Computed values

Q: What does r2SCAN shifted to the HSE06 gap+SOC give for PbNaIF2 in Cmcm?
A: The threshold energy for direct absorption of 1 per micrometer is 3.55 eV, the computed absorption onset relative to the band gap is 0.32 eV, the threshold energy for direct absorption of 10 per micrometer is 3.86 eV, the direct absorption coefficient at 589 nm is 0.00 per μm and the ideal solar cell efficiency for a 0.5 μm thick absorber with direct absorption only is 1.1 %.

Q: What does r2SCAN shifted to the HSE06 gap give for Fr3LuP2O8 in P-3m1?
A: The threshold energy for direct absorption of 1 per micrometer is 7.15 eV, the computed absorption onset relative to the band gap is 1.07 eV, the threshold energy for direct absorption of 10 per micrometer is 7.37 eV, the direct absorption coefficient at 589 nm is 0.00 per μm and the ideal solar cell efficiency for a 0.5 μm thick absorber with direct absorption only is 0.0 %.

Q: What does r2SCAN+U shifted to the HSE06 gap give for Ni3Li2F8 in C2/m?
A: The threshold energy for direct absorption of 1 per micrometer is 6.43 eV, the computed absorption onset relative to the band gap is 0.37 eV, the threshold energy for direct absorption of 10 per micrometer is 6.93 eV, the direct absorption coefficient at 589 nm is 0.00 per μm and the ideal solar cell efficiency for a 0.5 μm thick absorber with direct absorption only is 0.0 %.

Q: What does r2SCAN+rVV10 shifted to the HSE06 gap give for YPb2RbCl8 in P2/m?
A: The threshold energy for direct absorption of 1 per micrometer is 4.85 eV, the computed absorption onset relative to the band gap is 0.46 eV, the threshold energy for direct absorption of 10 per micrometer is 5.12 eV, the direct absorption coefficient at 589 nm is 0.00 per μm and the ideal solar cell efficiency for a 0.5 μm thick absorber with direct absorption only is 0.0 %.

Q: What does r2SCAN+U shifted to the HSE06 gap give for VLi2OF4 in Cc?
A: The threshold energy for direct absorption of 1 per micrometer is 4.02 eV, the computed absorption onset relative to the band gap is 0.30 eV, the threshold energy for direct absorption of 10 per micrometer is 6.35 eV, the direct absorption coefficient at 589 nm is 0.00 per μm and the ideal solar cell efficiency for a 0.5 μm thick absorber with direct absorption only is 0.2 %.

Task: estimate the r2SCAN shifted to the HSE06 gap result for HfZnTeO6 in P-31c.
Answer: threshold energy for direct absorption of 1 per micrometer 4.29 eV, computed absorption onset relative to the band gap 0.18 eV, threshold energy for direct absorption of 10 per micrometer 5.25 eV, direct absorption coefficient at 589 nm 0.00 per μm and ideal solar cell efficiency for a 0.5 μm thick absorber with direct absorption only 0.0 %

Task: estimate the r2SCAN shifted to the HSE06 gap result for KCuP3O9 in P1.
Answer: threshold energy for direct absorption of 1 per micrometer 4.35 eV, computed absorption onset relative to the band gap 0.04 eV, threshold energy for direct absorption of 10 per micrometer 6.85 eV, direct absorption coefficient at 589 nm 0.00 per μm and ideal solar cell efficiency for a 0.5 μm thick absorber with direct absorption only 0.0 %

Task: estimate the r2SCAN+U shifted to the HSE06 gap result for Co2As2O7 in P1.
Answer: threshold energy for direct absorption of 1 per micrometer 4.24 eV, computed absorption onset relative to the band gap 0.49 eV, threshold energy for direct absorption of 10 per micrometer 5.25 eV, direct absorption coefficient at 589 nm 0.00 per μm and ideal solar cell efficiency for a 0.5 μm thick absorber with direct absorption only 0.1 %

Q: What does r2SCAN shifted to the HSE06 gap give for Rb2PtI6O18 in R-3?
A: The threshold energy for direct absorption of 1 per micrometer is 4.13 eV, the computed absorption onset relative to the band gap is 0.07 eV, the threshold energy for direct absorption of 10 per micrometer is 4.57 eV, the direct absorption coefficient at 589 nm is 0.00 per μm and the ideal solar cell efficiency for a 0.5 μm thick absorber with direct absorption only is 0.0 %.

Q: What does r2SCAN+rVV10 shifted to the HSE06 gap give for C6H5F3N2OS in Pnma?
A: The threshold energy for direct absorption of 1 per micrometer is 3.81 eV, the computed absorption onset relative to the band gap is 0.01 eV, the threshold energy for direct absorption of 10 per micrometer is 4.06 eV, the direct absorption coefficient at 589 nm is 0.00 per μm and the ideal solar cell efficiency for a 0.5 μm thick absorber with direct absorption only is 0.2 %.

Q: What does r2SCAN+rVV10 shifted to the HSE06 gap give for TlLiNa2Br4 in Cmcm?
A: The threshold energy for direct absorption of 1 per micrometer is 5.03 eV, the computed absorption onset relative to the band gap is 0.08 eV, the threshold energy for direct absorption of 10 per micrometer is 5.19 eV, the direct absorption coefficient at 589 nm is 0.00 per μm and the ideal solar cell efficiency for a 0.5 μm thick absorber with direct absorption only is 0.0 %.

Task: estimate the r2SCAN+U shifted to the HSE06 gap result for MnSrO3 in P6_3mc.
Answer: threshold energy for direct absorption of 1 per micrometer 4.29 eV, computed absorption onset relative to the band gap 0.39 eV, threshold energy for direct absorption of 10 per micrometer 4.54 eV, direct absorption coefficient at 589 nm 0.00 per μm and ideal solar cell efficiency for a 0.5 μm thick absorber with direct absorption only 0.0 %

Q: What does r2SCAN shifted to the HSE06 gap give for Ga6Ca5O14 in Cmc2_1?
A: The threshold energy for direct absorption of 1 per micrometer is 4.94 eV, the computed absorption onset relative to the band gap is 0.03 eV, the threshold energy for direct absorption of 10 per micrometer is 5.77 eV, the direct absorption coefficient at 589 nm is 0.00 per μm and the ideal solar cell efficiency for a 0.5 μm thick absorber with direct absorption only is 0.0 %.

Q: What does r2SCAN+rVV10 shifted to the HSE06 gap give for C6H6ClNO2S in Cc?
A: The threshold energy for direct absorption of 1 per micrometer is 5.02 eV, the computed absorption onset relative to the band gap is 0.01 eV, the threshold energy for direct absorption of 10 per micrometer is 5.07 eV, the direct absorption coefficient at 589 nm is 0.00 per μm and the ideal solar cell efficiency for a 0.5 μm thick absorber with direct absorption only is 0.0 %.

Task: estimate the r2SCAN+U shifted to the HSE06 gap result for Cr2TeO6 in P42/mnm.
Answer: threshold energy for direct absorption of 1 per micrometer 4.16 eV, computed absorption onset relative to the band gap 0.67 eV, threshold energy for direct absorption of 10 per micrometer 4.72 eV, direct absorption coefficient at 589 nm 0.00 per μm and ideal solar cell efficiency for a 0.5 μm thick absorber with direct absorption only 0.2 %

Q: What does r2SCAN+rVV10 shifted to the HSE06 gap give for C26H40FeN2O2 in P-1?
A: The threshold energy for direct absorption of 1 per micrometer is 6.04 eV, the computed absorption onset relative to the band gap is 1.03 eV, the threshold energy for direct absorption of 10 per micrometer is 6.38 eV, the direct absorption coefficient at 589 nm is 0.00 per μm and the ideal solar cell efficiency for a 0.5 μm thick absorber with direct absorption only is 0.0 %.

Q: What does r2SCAN shifted to the HSE06 gap give for M'-fergusonite TaErO4 (remark: 4f levels left out)?
A: The threshold energy for direct absorption of 1 per micrometer is 6.14 eV, the computed absorption onset relative to the band gap is 0.44 eV, the threshold energy for direct absorption of 10 per micrometer is 6.37 eV, the direct absorption coefficient at 589 nm is 0.00 per μm and the ideal solar cell efficiency for a 0.5 μm thick absorber with direct absorption only is 0.0 %.

Q: What does r2SCAN+rVV10 shifted to the HSE06 gap give for ZnH2SBr2 in Cmc2_1?
A: The threshold energy for direct absorption of 1 per micrometer is 4.24 eV, the computed absorption onset relative to the band gap is 0.22 eV, the threshold energy for direct absorption of 10 per micrometer is 4.63 eV, the direct absorption coefficient at 589 nm is 0.00 per μm and the ideal solar cell efficiency for a 0.5 μm thick absorber with direct absorption only is 0.0 %.

Q: What does r2SCAN shifted to the HSE06 gap give for GaInMgO4 in R3m?
A: The threshold energy for direct absorption of 1 per micrometer is 3.94 eV, the computed absorption onset relative to the band gap is 0.19 eV, the threshold energy for direct absorption of 10 per micrometer is 4.77 eV, the direct absorption coefficient at 589 nm is 0.00 per μm and the ideal solar cell efficiency for a 0.5 μm thick absorber with direct absorption only is 0.0 %.

Q: What does r2SCAN+U shifted to the HSE06 gap give for CrLiFr2F6 in P-3m1?
A: The threshold energy for direct absorption of 1 per micrometer is 8.33 eV, the computed absorption onset relative to the band gap is 2.34 eV, the threshold energy for direct absorption of 10 per micrometer is 8.49 eV, the direct absorption coefficient at 589 nm is 0.00 per μm and the ideal solar cell efficiency for a 0.5 μm thick absorber with direct absorption only is 0.0 %.

Task: estimate the r2SCAN shifted to the HSE06 gap result for TiBi2SrO6 in R3.
Answer: threshold energy for direct absorption of 1 per micrometer 4.08 eV, computed absorption onset relative to the band gap 0.11 eV, threshold energy for direct absorption of 10 per micrometer 4.09 eV, direct absorption coefficient at 589 nm 0.00 per μm and ideal solar cell efficiency for a 0.5 μm thick absorber with direct absorption only 0.0 %

Q: What does r2SCAN+rVV10 shifted to the HSE06 gap give for BiSmO2Br2 in P4mm (remark: 4f levels left out)?
A: The threshold energy for direct absorption of 1 per micrometer is 3.74 eV, the computed absorption onset relative to the band gap is 0.51 eV, the threshold energy for direct absorption of 10 per micrometer is 4.68 eV, the direct absorption coefficient at 589 nm is 0.00 per μm and the ideal solar cell efficiency for a 0.5 μm thick absorber with direct absorption only is 0.5 %.

Q: What does r2SCAN+rVV10 shifted to the HSE06 gap give for InCdBiCl6 in P-31c?
A: The threshold energy for direct absorption of 1 per micrometer is 3.67 eV, the computed absorption onset relative to the band gap is 0.12 eV, the threshold energy for direct absorption of 10 per micrometer is 3.82 eV, the direct absorption coefficient at 589 nm is 0.00 per μm and the ideal solar cell efficiency for a 0.5 μm thick absorber with direct absorption only is 0.6 %.

Task: estimate the r2SCAN+rVV10 shifted to the HSE06 gap result for C16H13ClO3S in P-1.
Answer: threshold energy for direct absorption of 1 per micrometer 3.99 eV, computed absorption onset relative to the band gap 0.04 eV, threshold energy for direct absorption of 10 per micrometer 4.21 eV, direct absorption coefficient at 589 nm 0.00 per μm and ideal solar cell efficiency for a 0.5 μm thick absorber with direct absorption only 0.0 %